monoclinic La3Zn4Ga2 (#12) by r2SCAN → mass density 6.48 g/cm3
antimony-selenium glass (21 at.% Sb and 79 at.% Se) by a learned potential (remark: the network and its density may be an artifact of the potential) → ρ 4.818 g/cm3, atomic number density ρ_0 32.984 atoms/nm³
glassy cobalt-boron-phosphorus (77 at.% Co, 5 at.% B and 18 at.% P) by r2SCAN (remark: a learned potential made the glass) → ρ 8.07 g/cm3
D022 WNi3 by r2SCAN → mass density 12.89 g/cm3, cohesive energy E_c 5.52 eV atom⁻¹, DOS(E_F) 0.68 per eV per atom
tetragonal ZnV2O4 (#88) by r²SCAN+U → mass density 5.16 g/cm3, ΔE vs. competing phases -46 meV/atom [observed: ZnV2O4 (Fd-3m): density = 5100 kg/m³]
tetragonal Sr2CuAu3Ge4 (#115) by r2SCAN → mass density 8.93 g/cm3
cubic CaHg3Se4 (#215) by r²SCAN+rVV10 → mass density 6.54 g/cm3, ΔE vs. competing phases 136 meV/atom, cohesive energy E_c 2.54 eV atom⁻¹
amorphous Fe65Hf20Co9Si6 by r2SCAN (remark: a learned potential made the glass) → ρ 9.60 g/cm3
α-boron oxide (#152) by r2SCAN → mass density 2.53 g/cm3, ΔE vs. competing phases -1553 meV/atom, cohesive energy E_c 6.72 eV atom⁻¹ [observed: density = 2.56 g/cm³ (B2O3-I (hexagonal)), cohesive energy = 6.4718 eV per atom (hexagonal, 0 K)]
TiFeSi (Pnma) by r2SCAN → mass density 5.45 g/cm3, ΔE vs. competing phases -35 meV/atom, cohesive energy E_c 5.32 eV atom⁻¹, DOS(E_F) 0.25 per eV per atom [observed: TiFeSi (ordered Fe2P-type superstructure, orthorhombic, Ima2): density = 5.57 g/cm³ (directly measured density)]
Zr3Be2Ge2 (Immm) by r2SCAN → mass density 6.33 g/cm3, ΔE vs. competing phases -40 meV/atom, cohesive energy E_c 5.38 eV atom⁻¹, DOS(E_F) 0.32 per eV per atom
rhombohedral Ba3SrGa3Al3O12Te (#161) by r2SCAN → mass density 4.07 g/cm3, ΔE vs. competing phases 23 meV/atom, cohesive energy E_c 5.57 eV atom⁻¹